Computed values

Calculations on La5V2O12 (C2) with r²SCAN+U (remark: without LO-TO splitting) yield a top optical phonon of 767 cm-1.
Calculations on AgF (P21/m) with r²SCAN yield an interband onset of 1.69 eV, a sunlight absorbed by an opaque piece of 85 %, a daylight through a 10 nm film of 80 %, a width of hyperbolic range of 0.00 eV and a mean interband ε2 from 800 to 2500 nm of 0.08.
Calculations on La2YFeSn (P4/mmm) with r²SCAN yield a nearest neighbours (La–Fe) of 2.52 Å, a nearest neighbours (Y–Fe) of 2.72 Å and a nearest neighbours (Y–Sn) of 3.56 Å.
With r²SCAN+U, we obtain for Cs3CrF7 (Pbam) an other spins edge below the valence band top of 0.00 eV and an other spins edge above the conduction band bottom of 1.47 eV.
With r²SCAN+rVV10 with HSE06 band edges, we obtain for N_O in Sn(IO3)4 (P-1) (on the 2i (0.21, 0.06, 0.2) site) a unpaired electrons (charge +3) of 0.00, a unpaired electrons (charge +2) of 1, a unpaired electrons (charge +1) of 0.00, a unpaired electrons (charge 0) of 1 and a unpaired electrons (charge -1) of 0.00.
Calculations on MgAs2Cl2 (P-3m1) with HSE yield a complexity factor of the holes in HSE06 of 3.4, a hole mass in HSE06, in the lightest direction of 0.24 mₑ, a hole mass in HSE06, in the heaviest direction of 16.99 mₑ, a least vertical distance from the holes' band to the next, near its edge, in HSE06 of 0.08 eV, an assured complexity factor of the holes in HSE06 of 3.4 and an assured density-of-states mass of the holes in HSE06 of 0.80 mₑ.
With r²SCAN shifted to the HSE06 gap, we obtain for α-quartz-type GaAsO4 (P3121) a refractive index at long wavelengths of 1.68, an electronic permittivity of 2.83, a refractive index at 589 nm of 1.70, a birefringence at long wavelengths of 0.019, a birefringence at 589 nm of 0.019 and a Abbe number of 51.
Calculations on Pt8In2Sb (P4/mmm) with r²SCAN yield a colour CIELAB (L*) of 85, a colour CIELAB (a*) of 1, a colour CIELAB (b*) of 1 and a colour CIELAB (C*) of 2.